Computed values

Pb3SnS2Se2 (space group Cmmm), at 6 GPa / DFT-PBEsol (remark: without LO-TO splitting) / highest zone-center phonon frequency 242 cm-1
Pt2ZnGa2 (space group P-3m1) / hybrid DFT (HSE06) (remark: without LO-TO splitting) / highest zone-center phonon frequency 227 cm-1
Ag2ZnIn (space group Cmmm) / MACE-MPA-0 (machine-learned potential) (remark: without LO-TO splitting) / highest zone-center phonon frequency 153 cm-1
Cu2MgGeSe4 (space group I-42m) / DFT (r2SCAN) (remark: without LO-TO splitting) / highest zone-center phonon frequency 290 cm-1
PbZrP2O8 (space group P-3m1) / DFT (LDA) (remark: without LO-TO splitting) / highest zone-center phonon frequency 1191 cm-1
Mg2MnF6 (space group P-31m) / r2SCAN+U (remark: without LO-TO splitting) / highest zone-center phonon frequency 474 cm-1
ScHf2Ir3 (space group P4/mmm) / PET-OMAD-S (machine-learned potential) (remark: without LO-TO splitting) / highest zone-center phonon frequency 264 cm-1
HfSn2S4Se2 (space group Cm) / PET-MAD-S 1.6+D3(BJ) (machine-learned potential) (remark: without LO-TO splitting) / highest zone-center phonon frequency 332 cm-1